Calculated properties

AgPS (Pnma) / r²SCAN / average Bader volume of Ag: 21.4 Å3 / average Bader volume of P: 17.3 Å3 / average Bader volume of S: 23.6 Å3